[DFT (r2SCAN)] titanium nitride (Ti6N) (P-31m): net magnetic moment = 0.00 μB/formula unit
[BEEF-vdW] LaCo6As2 (P4/mmm) (remark: another spin order may be lower): magnetic moment per formula unit = 9.06 μB
[r²SCAN+rVV10] BaAuTeF (Cmme): magnetic moment per formula unit = 0.00 μB
[r²SCAN+U] barium copper iron oxide (BaCuFeO3) (I4mm): magnetic moment = 0.00 μB/formula unit
[DFT (r2SCAN)] Lu-Ir-In compound Lu2IrIn (Fm-3m): net magnetic moment = 0.00 μB per formula unit
[DFT (r2SCAN)] Ba2InZrO6 (Fm-3m): total spin moment per formula unit = 1.0 μB
[BEEF-vdW] Cr2Co3Sn2 (R3m) (remark: another spin order may be lower): magnetic moment = 5.05 μB per formula unit
[DFT (r2SCAN)] FeTeSe (Pmn21): total spin moment = 0.00 μB/formula unit
[BEEF-vdW] CaBi3Fe3TiO12 (R3) (remark: another spin order may be lower): net magnetic moment = 14.91 μB per formula unit
[DFT (r2SCAN)] cobalt tungsten nitride (CoW23N48) (C2) (remark: the magnetic order is undecided): magnetic moment per formula unit = 1.00 μB
[DFT (r2SCAN)] barium scandium oxide (Ba3Sc4O9) (P63/m): magnetic moment per formula unit = 0.00 μB
[hybrid DFT (HSE06)] Co-Ni-In compound CoNi3In4 (Im-3m) (remark: another spin order may be lower): total magnetic moment per formula unit = 1.74 μB